Simulation summary

crystal; symmetry; experimental value; functional; average linear thermal expansion coefficient at 300 K [ppm/°C]; mean Gruneisen parameter ⟨γ⟩ (300 K); Cp (300 K) [J/(mol K)]; entropy S at T = 298.15 K [J/(mol K)]
Mg4Ag4Sb3As; P-43m, no. 215; -; PBEsol; 16.82; 1.912; 297.1; 472.8
O3-NaRhO2; R-3m, no. 166; -; PBEsol; 11.12; 1.373; 78.88; 70.52
ordered LaSb0.75P0.25; Pm-3m, no. 221; -; PBEsol; 11.92; 1.734; 49.38; 83.26
rock salt scandium nitride (ScN); -; linear thermal expansion coefficient 8.4 10⁻⁶/K (face-centred cubic, 293 to 1343 K), heat capacity 37.1 J/(mol K) (298.15 K), standard entropy 30 J/(mol K); PBEsol; 7.607; 1.743; 38.00; 29.62
B1 potassium fluoride (KF); -; linear thermal expansion coefficient 31.7 10⁻⁶/K (NaCl structure, 300 K, dilatometer), Grüneisen parameter 1.45 (298 K, thermal expansion), heat capacity 49 J/(mol K) (298 K), standard entropy 66.57 J/(mol K) (298 K); PBE; 36.23; 1.627; 50.00; 69.10
Cr3W; Fm-3m; -; PBEsol; 5.877; 1.655; 92.20; 100.88
ordered K0.25Na0.75F; Pm-3m, no. 221; -; PBE; 44.48; 2.049; 50.38; 64.52
KI (potassium iodide); Fm-3m, no. 225; linear thermal expansion coefficient 42.65 10⁻⁶/K (313 K), Grüneisen parameter 1.63 (298 K, thermal expansion), heat capacity 52.9 J/(mol K) (298 K), standard entropy 106 J/(mol K) (298 K); PET-OMAD-S (machine-learned potential); 39.00; 1.454; 51.86; 109.84